Simulation summary

Crystal & Symmetry & Theory & Result \\
\hline
PrCu2Ge2 & I4/mmm, #139 & DFT (r2SCAN) & nearest-neighbour bond length d(Cu–Ge) 2.44 angstrom; nearest-neighbour bond length d(Pr–Ge) 3.21 angstrom \\
C14H15N3OS2 & P-1 & r²SCAN+rVV10 & nearest-neighbour bond length d(C–H) 1.08 angstrom; nearest-neighbour bond length d(C–O) 1.23 angstrom; nearest-neighbour bond length d(C–N) 1.29 angstrom; shortest C–C distance 1.38 angstrom; nearest-neighbour bond length d(C–S) 1.67 angstrom \\
Eu2BiNbO6 & C2/m, #12 & DFT (r2SCAN) & nearest-neighbour bond length d(Nb–O) 2.00 angstrom; nearest-neighbour bond length d(Bi–O) 2.33 angstrom; nearest-neighbour bond length d(Eu–O) 2.46 angstrom \\
C13H12N4O9S & P-1, #2 & r²SCAN+rVV10 & nearest-neighbour bond length d(O–S) 1.44 angstrom \\
TiCu5In2 & P4/mmm, #123 & DFT (r2SCAN) & shortest Cu–Cu distance 2.64 angstrom; nearest-neighbour bond length d(Cu–In) 2.64 angstrom; nearest-neighbour bond length d(Ti–Cu) 2.68 angstrom \\
Bi3ScSe6 & P21/m, #11 & r²SCAN+rVV10 & nearest-neighbour bond length d(Bi–Se) 2.75 angstrom; nearest-neighbour bond length d(Sc–Se) 2.79 angstrom \\
Pt6CuGa2 & P42/mnm, #136 & DFT (r2SCAN) & nearest-neighbour bond length d(Pt–Cu) 2.56 angstrom; nearest-neighbour bond length d(Pt–Ga) 2.59 angstrom \\
SrSi(PO4)2 & C2/m, #12 & DFT (r2SCAN) & nearest-neighbour bond length d(P–O) 1.51 angstrom; nearest-neighbour bond length d(Si–O) 1.72 angstrom; nearest-neighbour bond length d(Sr–O) 2.60 angstrom \\
Hf2Cu3Ag & P4mm, #99 & DFT (r2SCAN) & shortest Cu–Cu distance 2.64 angstrom; nearest-neighbour bond length d(Hf–Cu) 2.68 angstrom; nearest-neighbour bond length d(Cu–Ag) 2.71 angstrom \\
Rb2LiNd(BO3)2 & Pbcm, #57 & DFT (r2SCAN) & nearest-neighbour bond length d(B–O) 1.37 angstrom; nearest-neighbour bond length d(Li–O) 1.85 angstrom; nearest-neighbour bond length d(Nd–O) 2.39 angstrom; nearest-neighbour bond length d(Rb–O) 2.84 angstrom \\
C5H4ClNO & Fdd2, #43 & r²SCAN+rVV10 & nearest-neighbour bond length d(H–O) 1.01 angstrom; nearest-neighbour bond length d(C–H) 1.08 angstrom; nearest-neighbour bond length d(C–N) 1.32 angstrom; nearest-neighbour bond length d(C–O) 1.33 angstrom; nearest-neighbour bond length d(C–Cl) 1.73 angstrom \\
Pd13In2 & P-1, #2 & DFT (r2SCAN) & nearest-neighbour bond length d(Pd–In) 2.74 angstrom; shortest Pd–Pd distance 2.76 angstrom \\
Y2BiFeO7 & Imma & r²SCAN+U & nearest-neighbour bond length d(Fe–O) 2.00 angstrom; nearest-neighbour bond length d(Bi–O) 2.07 angstrom; nearest-neighbour bond length d(Y–O) 2.24 angstrom \\
CoPaON & P4/mmm, #123 & DFT (r2SCAN) & nearest-neighbour bond length d(Co–N) 2.21 angstrom; nearest-neighbour bond length d(Pa–O) 2.21 angstrom \\
germanium disulfide & Ibam, #72 & r²SCAN+rVV10 & nearest-neighbour bond length d(Ge–S) 2.23 angstrom \\
C7H13N3O3 & P21, #4 & r²SCAN+rVV10 & nearest-neighbour bond length d(H–N) 1.02 angstrom; nearest-neighbour bond length d(C–H) 1.09 angstrom; nearest-neighbour bond length d(C–O) 1.24 angstrom \\
ScZrTi & P-6m2, #187 & DFT (r2SCAN) & nearest-neighbour bond length d(Sc–Ti) 2.82 angstrom; shortest Zr–Zr distance 3.11 angstrom \\
SmCrTeO6 & P-31c, #163 & r²SCAN+U & nearest-neighbour bond length d(Te–O) 1.93 angstrom; nearest-neighbour bond length d(Cr–O) 1.99 angstrom; nearest-neighbour bond length d(Sm–O) 2.36 angstrom \\
MgZrCu2 & Fm-3m, #225 & DFT (r2SCAN) & nearest-neighbour bond length d(Mg–Cu) 2.75 angstrom; nearest-neighbour bond length d(Zr–Cu) 2.75 angstrom \\
Rh8In & I4/mmm & DFT (r2SCAN) & shortest Rh–Rh distance 2.63 angstrom; nearest-neighbour bond length d(Rh–In) 2.77 angstrom \\
Nb2NiB3 & Fmmm, #69 & DFT (r2SCAN) & shortest B–B distance 1.79 angstrom; nearest-neighbour bond length d(Ni–B) 1.98 angstrom; nearest-neighbour bond length d(Nb–B) 2.41 angstrom; nearest-neighbour bond length d(Nb–Ni) 2.52 angstrom \\
Y2MgNi2 & P4/mbm, #127 & DFT (r2SCAN) & shortest Ni–Ni distance 2.42 angstrom; nearest-neighbour bond length d(Y–Ni) 2.86 angstrom; nearest-neighbour bond length d(Mg–Ni) 2.94 angstrom \\
Ag8Al & I4/mmm, #139 & DFT (r2SCAN) & shortest Ag–Ag distance 2.83 angstrom; nearest-neighbour bond length d(Ag–Al) 2.86 angstrom \\
C11H13CuN5O4 & P-1, #2 & r²SCAN+rVV10 & nearest-neighbour bond length d(N–H) 1.02 angstrom; nearest-neighbour bond length d(C–H) 1.08 angstrom; nearest-neighbour bond length d(C–O) 1.26 angstrom; nearest-neighbour bond length d(C–N) 1.32 angstrom; nearest-neighbour bond length d(Cu–O) 1.96 angstrom \\
SrEuH2I2 & P4mm, #99 & r²SCAN+rVV10 & nearest-neighbour bond length d(Eu–H) 2.47 angstrom; nearest-neighbour bond length d(Sr–H) 2.50 angstrom; nearest-neighbour bond length d(Eu–I) 3.34 angstrom; nearest-neighbour bond length d(Sr–I) 3.37 angstrom \\
Na6OBr4 & R-3c, #167 & DFT (r2SCAN) & nearest-neighbour bond length d(Na–O) 2.26 angstrom; nearest-neighbour bond length d(Na–Br) 2.87 angstrom \\
SrSc5Al3 & P63/mcm, #193 & DFT (r2SCAN) & nearest-neighbour bond length d(Sc–Al) 2.77 angstrom; shortest Sc–Sc distance 3.18 angstrom; shortest Sr–Sr distance 3.18 angstrom \\
SrIn2As & Amm2, #38 & r²SCAN+rVV10 & nearest-neighbour bond length d(In–As) 2.83 angstrom; nearest-neighbour bond length d(Sr–As) 3.13 angstrom \\
RbAgYCl5 & C2/c, #15 & r²SCAN+rVV10 & nearest-neighbour bond length d(Ag–Cl) 2.57 angstrom; nearest-neighbour bond length d(Y–Cl) 2.61 angstrom; nearest-neighbour bond length d(Rb–Cl) 3.21 angstrom \\
YNi4Au & F-43m, #216 & DFT (r2SCAN) & shortest Ni–Ni distance 2.43 angstrom; nearest-neighbour bond length d(Ni–Au) 2.87 angstrom; nearest-neighbour bond length d(Y–Ni) 2.87 angstrom \\
Ca2InBiSb & P21/m, #11 & r²SCAN+rVV10 & nearest-neighbour bond length d(In–Sb) 2.83 angstrom; nearest-neighbour bond length d(Ca–In) 3.13 angstrom; nearest-neighbour bond length d(Ca–Sb) 3.14 angstrom; nearest-neighbour bond length d(In–Bi) 3.31 angstrom \\
ScTi3 & Cmcm, #63 & DFT (r2SCAN) & shortest Ti–Ti distance 2.92 angstrom; nearest-neighbour bond length d(Sc–Ti) 2.96 angstrom \\